| Formula | Space group | Functional | Result |
|---|---|---|---|
| LuOI | Pnma | r²SCAN+rVV10 | density 7.83 g/cm³; energy above competing phases 257 meV/atom; cohesive energy 5.66 eV/atom |
| rhombohedral vanadium diboride (VB$_{2}$) | R$\bar{3}$m | GGA-PBEsol | density of states within about 0.2 eV of the Fermi level 0.197 states/eV per atom; Drude plasma energy (in the basal plane) 1.723 eV; resistivity times mean free path, ρλ (mean over directions) 48.69 10⁻¹⁶ Ω m²; resistivity times mean free path, ρλ (in the basal plane) 48.18 10⁻¹⁶ Ω m² |